Calculated properties

Calculations on C₁₈H₁₆Cl₂N₄O₂S₂ (space group P1̄, #2) with r²SCAN+rVV10 (remark: doubtful) yield an electron effective mass m* of 2.36 m₀. With HSE06, we obtain for Mg3V2O8 (space group C2/m) a calculated direct band gap of 4.86 eV. Experiment gives Mg3V2O8 (Cmce) an optical gap of 3.85 eV (fundamental absorption boundary, optical absorption). Calculations on Ca2Ni3RuGe4 (space group P-4m2) with r²SCAN yield a number of 4p electrons per germanium atom in filled states of 3.2 and a Ge 4p-band center vs. EF (occupied states) of -3.37 eV. With HSE06, we obtain for LiCu₂BiS₄ (space group I4̄2m, #121) (ε_biax = -1.5% in the (001) plane) a lowest zone-center optical phonon frequency (negative if imaginary) of 68.48 cm^-1. With r²SCAN with HSE06 band edges, we obtain for an aluminum antisite on the nitrogen site (Al_N) in ScAlN₂ (space group Pmc2₁, #26) (at (0, 0.18, 0.56), Wyckoff 2a) (remark: further charges may be stable) a N_unpaired (q = +4) of 0.00, a N_unpaired (q = +3) of 1, a N_unpaired (q = +2) of 0.00, a N_unpaired (q = 0) of 0.00, a N_unpaired (q = -1) of 1 and a N_unpaired (q = -2) of 0.00. Calculations on interstitial Al in wurtzite AlN (space group P63mc) with r²SCAN with HSE06 band edges yield a zero-phonon transition energy for hole capture by the q = +2 defect of 3.74 eV, a relaxation energy for hole capture in charge state +2 of 1.80 eV, a mean energy of the phonons coupled to hole capture by a centre of charge +2 of 64 meV, a lower bound on the Huang–Rhys factor S for hole capture in charge state +2 of 28.2, a ΔEb (classical, nonradiative hole capture, q = +2) of 0.52 eV and a photoluminescence peak energy for radiative recombination of a valence-band hole with the defect in charge state +2 of 1.93 eV. Calculations on a (100) slab of G-phase Nb₆Ni₁₆Si₇ (4 Ni termination above 4 Ni and Nb and, on the other side, Nb₄Si₃ termination above 4 Ni) with r²SCAN yield an average surface energy of 2.81 J m⁻² and a directionally averaged mean tensile surface stress f of 3.2 N/m. With r²SCAN+rVV10, we obtain for C₁₆H₁₂O₄Sn (space group P4̄2₁c, #114) a principal EFG component Vzz at the Sn site of 1.52 ×10²¹ V/m², a Sn quadrupolar asymmetry parameter ηQ of 0.00, a principal EFG component Vzz at the O site of 13.5 ×10²¹ V/m², an O quadrupolar asymmetry parameter ηQ of 0.01, an abs(CQ) for O of 8.39 MHz and a maximum oxygen nuclear quadrupole resonance (NQR) frequency of 2.52 MHz. Calculations on La₄NiTe₃ (space group Cmmm, #65) with r²SCAN+rVV10 yield a position of the reflectivity dip of 450 nm and a reflectance at the local minimum of the reflection spectrum of 26 %. Calculations on KNiO₂ (space group P1̄, #2) with r²SCAN+U yield a shear modulus G of 25 GPa and a Young's modulus (Y) of 67 GPa. With r²SCAN, we obtain for Zn2PdO4 (space group P4122) an E_above_hull of 0.0 meV atom⁻¹, a cohesive energy of 3.81 eV/atom and a crystal density of 6.53 g/cm³. Calculations on ZrSnO₄ (space group I4₁/a, #88) with HSE06 yield a calculated electronic band gap of 4.99 eV. With r²SCAN+rVV10, we obtain for zinc orthostannate (100) [spinel (110)] with a dihafnium silicide (101) overlayer (remark: this method failed a lab check: work of separation) a work of separation (WoS) of 3.72 J m⁻². With SCAN+rVV10, we obtain for the (110) surface of MgRh2Al (space group P4/mmm) (8.5 Å film) a work function of 4.56 eV. Calculations on Mg₂ScSbO₆ (space group R3, #146) with WC yield a hole effective mass (harmonic mean over directions) of 2.605 m₀. With r²SCAN+rVV10, we obtain for Th₂HfZr₃Se₆S₆ (space group P1̄, #2) a crystal density of 5.91 g/cm³, an E_compound − E_competing phases of 154 meV atom⁻¹ and a cohesive energy of 5.70 eV/atom. Calculations on AgZn₂BO₄ (space group I4̄2m, #121) with r²SCAN yield a mean Ag on-site force constant of 82 N/m, a mean Zn on-site force constant of 155 N/m, a mean B on-site force constant of 434 N/m and a mean O on-site force constant of 271 N/m. With r²SCAN+rVV10, we obtain for C₆H₁₂Cl₄Hg₂N₄ (space group Fddd, #70) an E_above_hull of 260 meV atom⁻¹, a cohesive energy of 3.83 eV/atom, a crystal density of 3.64 g/cm³ and an E_form (SOC) of -0.247 eV/atom. With r²SCAN, we obtain for phosphorus pentoxide (space group Fdd2, #43) a Fröhlich electron–LO-phonon coupling constant α for the conduction band of 1.77, an Eb of the large electron polaron of 173.6 meV, a large-polaron mass m_pol (electrons) of 0.762 m₀, a Fröhlich polaron coupling constant αh of valence-band holes of 6.80, a high-frequency dielectric constant ε∞ used in the polaron model of 2.43 and a static dielectric constant used in the polaron calculation of 4.7. Calculations on Sb-121 Mossbauer data on La₅Ga₂Sb (space group I4/mcm, #140) with r²SCAN yield a Sb isomer shift relative to InSb of 1.47 mm/s, a Mössbauer quadrupole coupling of antimony of 1.45 mm/s, a principal EFG component Vzz at the Sb site of -3.30 ×10²¹ V/m² and a Sb quadrupolar asymmetry parameter ηQ of 0.00. Calculations on ScNi₅ (space group F4̄3m, #216) with PET-OMAD-S (machine-learned potential) yield a lowest zone-center optical phonon frequency (negative if imaginary) of 101.3 cm^-1. With r²SCAN, we obtain for Sr5Ca2Sn3N2 (space group Cmmm) an abs(CQ) for N of 0.940 MHz and a maximum nitrogen nuclear quadrupole resonance (NQR) frequency of 0.729 MHz. Calculations on CaTi₂WO₈ (space group C2/m, #12) with r²SCAN yield an abs(CQ) for Ti of 38.9 MHz, a maximum titanium nuclear quadrupole resonance (NQR) frequency of 8.29 MHz, a principal EFG component Vzz at the W site of -7.56 ×10²¹ V/m² and a W quadrupolar asymmetry parameter ηQ of 0.89. With r²SCAN+rVV10, we obtain for In2Te2S (space group Imm2) (at 600 K) a phonon thermal conductivity of 1.3 W/m-K, a kL (no isotope scattering) of 1.3 W/m-K, a κL at 100 nm grain size of 0.99 W/m-K, a lattice thermal diffusivity (D_lat) of 1.0 mm²/s, a heat capacity at constant volume (Cv) of 1.25 MJ/(m³ K) and a heat-capacity-weighted anharmonic linewidth (% of frequency) of 6.5.